Calculated properties

Q: What does PBEsol give for ordered Zn₂AsI₀.₅Br₀.₅ (space group #82) (remark: doubtful)?
A: The mean electronic relative permittivity is 7.882 and the long-wavelength refractive index (mean over directions) is 2.808.

Task: estimate the HSE06 result for Y2(SeO3)3 (space group P-1).
Answer: theoretical least direct gap 5.55 eV and theoretical band gap with spin-orbit coupling 5.53 eV